Calculated properties

1. Fe5Si3 (space group P63/mcm): r²SCAN+DMFT at 600 K with a fixed double counting, paramagnetic, with an assumed rate for phonons DMFT-calculated dc resistivity in the PM phase at 600 K 189 μΩ cm